DFT results

DFT (r2SCAN) gives CrNdGe3 (space group P6_3/mmc, hexagonal) a max. spin moment in a sphere (excl. 4f moments) of 2.71 μB and a relative energy of the lowest-lying non-altermagnetic spin structure (lowest altermagnet taken as zero) of -70 meV per magnetic atom. r2SCAN+U gives Pr2CoTiO6 (space group P21/c) a max. spin moment in a sphere (excl. 4f moments) of 2.60 μB and a relative energy of the lowest-lying non-altermagnetic spin structure (lowest altermagnet taken as zero) of -4.1 meV per magnetic atom.